DFT results

formula & space group & case & theory & result \\
\hline
monoclinic Fe$_2$Ba$_3$O$_8$ & C2/m & - & DFT-r2SCAN & formation energy from the elements -2.2 eV per atom \\
TiCrP & P-62m & - & DFT-r2SCAN & mass per unit volume 5.72 g/cm^3; energy above the convex hull of competing phases -62 meV per atom; cohesive energy of the solid 4.79 eV per atom; DOS at the Fermi level 0.40 per eV per atom \\
BaNiO2 & P212121, orthorhombic & - & r²SCAN+U & largest local moment 1.61 μ_B; saturation magnetization 0.00 T; FM stabilisation energy against the most favourable competing order -11.7 meV per magnetic atom \\
ScInN2 & P3m1 & -1% biaxial strain in the (0001) plane & DFT-PBEsol & C$_{33}$ 181.9 GPa; C$_{44}$ 44.15 GPa; ΔE vs. the undeformed cell 2.014 meV per atom; mean in-plane stress (negative in compression) -2.202 GPa; VRH Poisson's ratio 0.355; polycrystalline longitudinal elastic wave velocity v$_l$ 6.282 km/s \\
orthorhombic BeTiP & Pnma & - & DFT-r2SCAN & formation energy from the elements -0.7 eV per atom \\
cubic Ti$_4$Mn$_3$LaO$_{12}$ & Im-3 & - & DFT-r2SCAN & mass per unit volume 5.27 g/cm^3; energy above the convex hull of competing phases 30 meV per atom; cohesive energy of the solid 6.31 eV per atom; DOS at the Fermi level 0.24 per eV per atom \\
triclinic NbCuCl$_6$ & P1 & - & r²SCAN+D4 & mass per unit volume 3.20 g/cm^3; energy above the convex hull of competing phases -9 meV per atom \\
orthorhombic AlPd$_2$ & Pnma & - & r²SCAN, for the best-conducting or the mean polarisation & energy ħω_pl of the lowest plasma resonance (highest-conductivity or mean polarisation) 15.69 eV \\